Computed values

With GGA-PBEsol, we obtain for CaMn4Al8 (space group I4/mmm) a volume of the unit cell of 382.2 Å³ and a number of atoms in the cell of 26. With GGA-PBEsol, we obtain for Nb3Ru (space group Pm-3n, cubic) a volume of the unit cell (8 atoms) of 132.6 Å³. With rigid-ion Morse (force field), we obtain for CaSc2SiO6 (space group Cc) a volume of the unit cell (40 atoms) of 502.9 Å³. Calculations on Ba2AlAu (space group P3m1) with WC yield a volume of the unit cell (4 atoms) of 150.6 Å³. With PET-MAD-S 1.6 (machine-learned potential), we obtain for Rb2InBiBrCl5 (space group P1, triclinic) a volume of the unit cell (Z = 1) of 356.2 Å³. Calculations on bismuth copper oxysulfide (space group P4/nmm, tetragonal) with r2SCAN+rVV10 yield a volume of the unit cell of 126.5 Å³ and a number of formula units Z of 2. Calculations on Ag2BiGaSe4 (space group C2/m) with GGA-PBEsol yield a volume of the unit cell (16 atoms) of 346.0 Å³ and a volume per atom of 21.62 Å³. With MACE-MPA-0+D3(BJ) (machine-learned potential), we obtain for YScN2 (space group C2, monoclinic) a volume of the unit cell of 310.0 Å³, a number of atoms in the cell of 24 and a volume per atom of 12.92 Å³. With GGA-PBEsol, we obtain for CdMg7S5Se3 (space group P3m1) a volume of the unit cell of 386.0 Å³ and a number of atoms in the cell of 16. Calculations on Mo2GaC MAX phase with DFT-LDA yield a volume of the unit cell of 102.5 Å³ and a number of atoms in the cell of 8. Calculations on B3N2P (space group Amm2, orthorhombic) with r2SCAN+D3(BJ) yield a volume of the unit cell (Z = 4) of 270.0 Å³. With GGA-PBEsol, we obtain for WGeSi (space group Cmcm, orthorhombic) a volume of the unit cell of 170.0 Å³ and a number of formula units Z of 4. With SevenNet-l3i5 (machine-learned potential), we obtain for CoPt2Ni2 (space group I4mm) a volume of the unit cell (10 atoms) of 128.6 Å³ and a volume per atom of 12.86 Å³. Calculations on PbSi5Ge6 (space group P3m1, trigonal) with PET-OMat-S (machine-learned potential) yield a volume of the unit cell (Z = 1) of 282.3 Å³ and a volume per atom of 23.53 Å³. With r2SCAN+rVV10, we obtain for LuSCl (space group P4_2/mmc, tetragonal) a volume of the unit cell of 314.8 Å³ and a number of formula units Z of 4. Calculations on BaPd2Sn (space group Pnma) with r2SCAN meta-GGA yield a volume of the unit cell (16 atoms) of 403.8 Å³. Calculations on HfMnB (space group P-62m, hexagonal) with GGA-PBEsol yield a volume of the unit cell of 107.6 Å³ and a number of atoms in the cell of 9. Calculations on CHfSiO6 (space group P1, triclinic) with PET-OMat-S+D3(BJ) (machine-learned potential) yield a volume of the unit cell of 107.6 Å³, a number of atoms in the cell of 9 and a volume per atom of 11.95 Å³. With BLYP, we obtain for BaSr2SnO (space group P4/mmm) a volume of the unit cell (5 atoms) of 155.6 Å³ and a volume per atom of 31.12 Å³. With DFT-LDA, we obtain for ordered BeZnS0.5Te1.5 (space group R3m, rhombohedral) a volume of the unit cell (hexagonal axes, 24 atoms) of 528.2 Å³. With r2SCAN meta-GGA, we obtain for YHf2Ga9 (space group P4/mmm) a volume of the unit cell of 210.2 Å³, a number of atoms in the cell of 12 and a volume per atom of 17.52 Å³. With r2SCAN meta-GGA, we obtain for Nb19Ge5 (space group P2/m, monoclinic) a volume of the unit cell (Z = 1) of 413.8 Å³ and a volume per atom of 17.24 Å³. Calculations on BaCeI4 (space group C2/c) with r2SCAN+U yield a volume of the unit cell (24 atoms) of 1016 Å³ and a volume per atom of 42.34 Å³. With r2SCAN+U, we obtain for K3CoO4 (space group I-42m) a volume of the unit cell of 288.0 Å³, a number of atoms in the cell of 16 and a volume per atom of 18.00 Å³.